r²SCAN shifted to the HSE06 gap run on LiMoO6P (space group P21/c) finished: energy at which direct absorption first reaches 1 per micrometre = 4.44 eV, calculated onset energy in excess of the band gap Eg = 0.11 eV, energy at which direct absorption first reaches 10 per micrometre = 4.94 eV, absorption coefficient at 589 nm from direct transitions = 0.00 per μm, ideal solar cell efficiency for a 0.5 μm thick absorber with direct absorption only = 0.0 %
DFT-r2SCAN run on Ti2NbV (space group F-43m) finished: ⟨q_Bader⟩(Ti) = 0.65 e, ⟨q_Bader⟩(Nb) = -0.89 e, ⟨q_Bader⟩(V) = -0.42 e
r²SCAN shifted to the HSE06 gap run on FeN (space group Pmmn) finished: long-wavelength refractive index = 3.54, optical permittivity ε_opt = 12.5, refractive index at 589 nm = 5.16, optical birefringence (λ → ∞) = 0.535, 589 nm birefringence = 1.483, energy at which direct absorption first reaches 1 per micrometre = 2.04 eV
r²SCAN+rVV10 and r²SCAN run on BaSrAuBi (space group F-43m) finished: frequency of the strongest Raman-active phonon = 93 cm⁻¹, percentage contribution of the strongest mode to the total integrated Raman intensity = 53, absolute Raman scattering efficiency of the strongest line = 3400 ×10⁻⁹ per cm per sr, total Raman scattering efficiency S = 6400 ×10⁻⁹ per cm per sr, orientationally averaged clamped-ion permittivity = 18.98
HSE06 + spin-orbit coupling run on InxGa1−xN (x = 0.125)/GaN heterojunction (substrate: ZnO(10−10)) (remark: this method failed a lab check: barrier for holes) finished: barrier height for holes going from the first layer to the second layer = 0.026 eV
DFT-r2SCAN run on Pd3Be intermetallic (space group Cmcm) finished: Im ε_inter at ħω = 3 eV = 11, Im ε_inter at ħω = 5 eV = 4.9
DFT-r2SCAN run on schafarzikite-type ZnSb2O4 finished: F_vib including zero-point energy at 50 K = 56 meV/atom, F_vib including zero-point energy at 100 K = 54 meV/atom, F_vib including zero-point energy at 200 K = 40 meV/atom, F_vib including zero-point energy at 298 K = 18 meV/atom, F_vib including zero-point energy at 600 K = -86 meV/atom, F_vib including zero-point energy at 1000 K = -281 meV/atom
r²SCAN+rVV10 run on rubidium manganese selenide (Rb2Mn3Se4) (space group Ibam) finished: electron effective mass = 4.20 m_e